Simulation summary

InRu on amorphous HfSiO4 was studied in r²SCAN with HSE06 band edges (remark: a learned potential made the glass; doubtful), where its hole barrier equals 4.611 eV.
Within r²SCAN, Cs5PuO6 (C2/m) is found to have a site moments (Pu) of 1.21 μB.
CoRhAl (F-43m, #216) was studied in r²SCAN, where its density equals 6.627 g/cm³, its mean distance to the nearest neighbour equals 2.486 Å, its lattice constant a equals 5.741 Å and its mean distance from the Rh site to its 8 nearest neighbours equals 2.486 Å.
LaZnSn (P-6m2) was studied in r²SCAN, where its quadrupole coupling size (Zn) equals 4.31 MHz, its highest NQR line (Zn) equals 1.29 MHz, its field gradient Vzz (Sn) equals -5.36 ×10²¹ V/m² and its field gradient's asymmetry (Sn) equals 0.00.
Within revPBE, Y-124 (Y-124) is found to have a spin moment of Cu of 0.00 μB.
Within r²SCAN, Na3BrCl2 (P-3m1, #164) is found to have a quadrupole coupling size (Cl) of 1.34 MHz and a highest NQR line (Cl) of 0.668 MHz.
Within r²SCAN shifted to the HSE06 gap, SrZr(BO3)2 (R-3) is found to have a refractive index at 589 nm (across c) of 1.80 and a refractive index at 589 nm (along c) of 1.72.
Within r²SCAN+rVV10, Cs3(SeH)Se (P21/c) is found to have a shear modulus of 6 GPa and a Young's modulus of 16 GPa.
NbPd6Au (P4/mmm) was studied in r²SCAN, where its electrons per atom (filled shells, Nb 4d) equals 3.9, its band centre from the Fermi level (filled shells, Nb 4d) equals -3.25 eV, its electrons per atom (filled shells, Pd 4d) equals 9.3, its band centre from the Fermi level (filled shells, Pd 4d) equals -2.79 eV, its electrons per atom (filled shells, Au 5d) equals 9.7 and its band centre from the Fermi level (filled shells, Au 5d) equals -3.94 eV.
Within r²SCAN, Ba2RhPt3In4 (P-4m2, #115) is found to have a states at the Fermi level of 0.53 per eV per atom.
Within r²SCAN+rVV10 shifted to the HSE06 gap, thallium tetrachloroaurate (C2/c, #15) is found to have a computed onset above band gap of 0.09 eV, an onset of direct absorption at 10 per μm of 3.05 eV, a direct absorption at 589 nm of 0.00 per μm and an efficiency of an ideal solar cell 0.5 μm thick by direct absorption of 10.6 %.
Within HSE06, V8Ge (I4/mmm, #139) (in the Mn8Ge lattice) is found to have a computed band gap of 0.00 eV.
Within r²SCAN+rVV10, Er(0001) on LaPd3(111) is found to have a work of separation of 3.13 J/m², a shortest distance across of 2.78 Å and a contact potential of -0.12 eV.
Within r²SCAN, CaAu4Zn2Al (R-3m, #166) is found to have a colour CIELAB (L*) of 85, a colour CIELAB (a*) of 4, a colour CIELAB (b*) of -2 and a colour CIELAB (C*) of 5.
Within r²SCAN, FrTaF6 (R-3, #148) is found to have a formation energy of -3.52 eV/atom.
A neutral Al monovacancy (VAl) (site 2 of 2) in ScAl5N6 (P31m, #157) (supercell of 36 atoms) was studied in optB88-vdW, where its computed widest gap near the Fermi level equals 2.937 eV and its computed gap between filled and empty levels equals 0.652 eV.